Calculated properties

According to r2SCAN meta-GGA, MgNiSi3 (Cmmm) has a field gradient Vzz (Mg) of 0.67 ×10²¹ V/m², a field gradient's asymmetry (Mg) of 0.11, a quadrupole coupling size (Mg) of 3.24 MHz, a highest NQR line (Mg) of 0.968 MHz, a field gradient Vzz (Ni) of -2.60 ×10²¹ V/m² and a field gradient's asymmetry (Ni) of 0.04.
According to r²SCAN+rVV10, Na2TlIn3I6 (C2/m) has a field gradient Vzz (Na) of -0.24 ×10²¹ V/m², a field gradient's asymmetry (Na) of 0.30, a quadrupole coupling size (Na) of 0.615 MHz, a highest NQR line (Na) of 0.312 MHz, a field gradient Vzz (Tl) of 6.19 ×10²¹ V/m² and a field gradient's asymmetry (Tl) of 0.36.
At the r²SCAN+rVV10 level, Cs2UHfS6 (R-3m) shows a field gradient Vzz (Hf) of -3.71 ×10²¹ V/m², a field gradient's asymmetry (Hf) of 0.00, a quadrupole coupling size (Hf) of 302 MHz and a highest NQR line (Hf) of 64.7 MHz.
According to r²SCAN+U, C8H8N2Na2O14U (P-1) has a field gradient Vzz (Na) of 0.56 ×10²¹ V/m², a field gradient's asymmetry (Na) of 0.59, a quadrupole coupling size (Na) of 1.40 MHz, a highest NQR line (Na) of 0.739 MHz, a field gradient Vzz (U) of 106 ×10²¹ V/m² and a field gradient's asymmetry (U) of 0.32.